With r²SCAN+rVV10, we obtain for bcc K(100)/monoclinic Ni3Sn4(100) a separation work of 1.23 J m-2, a shortest interfacial contact distance of 3.07 Å and a contact potential difference Φ(film) − Φ(substrate) of -2.17 eV.

With r2SCAN, we obtain for ScCuAl2 [Cmcm] (remark: metallic, and in good metals electrons carry most of the heat) a Pugh's ratio B/G of 1.51, a longitudinal speed of sound of 6.90 km s⁻¹, a S-wave velocity V_S of 4.09 km s⁻¹, an average acoustic velocity of 4.53 km s⁻¹, a Θ_D of 532 K and a minimum lattice thermal conductivity κ_min of 1.3 W/(m K).

Calculations on HfTaW2 [Fm-3m] with vdW-DF2 yield a C44 of 63.41 GPa, a Hill-averaged Poisson ratio of 0.358, a polycrystalline P-wave velocity of 4.099 km s⁻¹, a transverse elastic wave velocity in the polycrystal of 1.925 km s⁻¹ and an elastic Debye temperature θ_D of 242.7 K.

Calculations on Pb2Bi2Te2Se2S [P-3m1] with HSE06 with spin-orbit coupling yield a SOC-included electronic gap at the HSE06 level of 0.40 eV, an E_inv (HSE06, negative for inverted bands) of -0.40 eV and a HSE06 topologically non-trivial gap of 0.40 eV.